Formula, Symmetry, Theory, V_atom (MLIP) [A^3/atom], MLIP formation energy [eV/atom], MLIP-predicted energy above the convex hull of competing phases [meV atom⁻¹]
lanthanum rhodium boride LaRhB, No. 15, "the learned potential PET-MAD, at its own relaxed structure and not DFT's", 17.97, -0.596, 121
Mg2TaPt3 intermetallic, No. 123, "the learned potential PET-MAD, at its own relaxed structure and not DFT's", 15.77, -0.826, 14